First-principles data

We ran HSE on a S antisite on the Ga site in Ga1 Lu5 S9 (space group P-1, triclinic) (remark: further charges may be stable) and found that its transition level above valence band (+3/+1) is 0.39 eV, its transition level below conduction band (+3/+1) is 2.36 eV, its transition level above valence band (+1/0) is 1.15 eV, its transition level below conduction band (+1/0) is 1.61 eV, its transition level above valence band (0/-1) is 1.31 eV and its transition level below conduction band (0/-1) is 1.44 eV.

When Ga1 O6 Sr2 W1 (space group P21/c, monoclinic) is calculated with r²SCAN+U, the volume is 12 Å³ per atom.

When Au4 Ca1 La1 Mg2 (space group P4/mmm, tetragonal) is calculated with r²SCAN, the states at the Fermi level per eV per atom of its element (Ca 3d) is 0.61, the states at the Fermi level per eV per atom of its element (La 5d) is 1.30, the states at the Fermi level per eV per atom of its element (La 4f) is 0.12 and the states at the Fermi level per eV per atom of its element (Au 5d) is 0.061.

We ran DFT-LDA on O1 Te3 Zn4 (space group P-43m, cubic) and found that its computed band gap is 0.0 eV.

When Ag1 Cu1 Ge1 Hg1 Se4 (space group I-4, tetragonal) is calculated with r²SCAN+rVV10 (remark: may be too low, without LO-TO splitting), the highest phonon frequency is 272 cm-1.

We ran optB88-vdW on rock-salt BaO (+1.2% biaxial strain in the (001) plane) and found that its volume is 22 Å³ per atom.

We ran r²SCAN on the (101) surface of Sr2ZnN2 (space group I4/mmm) (ending in Sr over N) and found that its surface energy is 1.0 J/m².

We ran r²SCAN on HfRuGe2 (space group Pbam) and found that its mean Bader basin volume (Hf) is 13.9 Å³, its mean Bader basin volume (Ru) is 17.0 Å³ and its mean Bader basin volume (Ge) is 16.8 Å³.

When Rb3Li3CdCoMnSe6 (space group C2/m) is calculated with r²SCAN+rVV10, the shear modulus is 17 GPa and the Young's modulus is 41 GPa.

We ran r²SCAN on C3 Cr4 Ge3 Zr2 (space group C2/c, monoclinic) and found that its states at the Fermi level is 0.46 per eV per atom.

When In2 O7 Rh2 (space group Fd-3m, cubic) is calculated with r²SCAN, the field gradient Vzz (In) is -10.6 ×10²¹ V/m², the field gradient's asymmetry (In) is 0.00, the quadrupole coupling size (In) is 198 MHz, the highest NQR line (In) is 33.1 MHz, the field gradient Vzz (Rh) is -6.89 ×10²¹ V/m² and the field gradient's asymmetry (Rh) is 0.00.

When Ho1 Mo1 O6 Sr2 (space group P21/c, monoclinic) is calculated with r²SCAN+U and HSE06, the strongest infrared line is 516 cm-1, the strongest infrared line's intensity is 1658 km/mol, the total infrared intensity is 12138 km/mol and the highest polar longitudinal frequency is 731 cm-1.

We ran r²SCAN+rVV10 on ordered ZrBr1.5Cl1.5 (space group P-62m, hexagonal) and found that its energy of formation is -1.8 eV per atom.

When B0.6Hf0.4O1.7 on top of GaN is calculated with dielectric-dependent PBE0 (remark: a learned potential made the glass), the computed insulator gap is 7.887 eV.

We ran r²SCAN+rVV10 on C16H9N3O2 (space group Cc) and found that its energy above hull is 298 meV/atom, its cohesive energy is 5.50 eV/atom and its density is 1.55 g/cm³.

When C14H14B2N2O12Pt (space group P-1, triclinic) is calculated with r²SCAN+rVV10, the quadrupole coupling size (B) is 2.90 MHz and the highest NQR line (B) is 1.47 MHz.

When Cu2 Hf1 In3 Ni1 Zr2 (space group Amm2, orthorhombic) is calculated with r²SCAN, the mean interband ε2 from 800 to 2500 nm is 34.

When Cu2 Ga2 S3 Se1 (space group C2, monoclinic) is calculated with r²SCAN, the elastic constant (C46) is -1.0 GPa.

We ran r²SCAN on B6 Sc2 Zn1 (space group Pbam, orthorhombic) and found that its field gradient Vzz (Zn) is 1.83 ×10²¹ V/m², its field gradient's asymmetry (Zn) is 0.48, its quadrupole coupling size (Zn) is 5.40 MHz and its highest NQR line (Zn) is 1.56 MHz.

When Bi2 C1 N2 O2 (space group P63/mmc, hexagonal) is calculated with GAM (remark: doubtful), the mean electron mass is 0.78 electron masses.

We ran GGA-PBEsol on Al2 Cs1 Rb1 S4 (space group C2, monoclinic) and found that its computed band gap is 3.3 eV.

When Cs2SrCdCl6 (space group Fm-3m) (+0.8% biaxial strain in the (110) plane) is calculated with HSE, the computed band gap is 5.5 eV.

When wesselsite (SrCuSi4O10) is calculated with r²SCAN, the net moment is 0.1 μB per atom.

When Cu1 Mg1 Pd1 Sr1 (space group R3m, rhombohedral) is calculated with r²SCAN, the elastic constant (C11) is 96.3 GPa, the elastic constant (C12) is 41.7 GPa, the elastic constant (C13) is 22.0 GPa, the elastic constant (C33) is 64.5 GPa, the elastic constant (C44) is 17.8 GPa and the elastic constant (C14) is -1.1 GPa.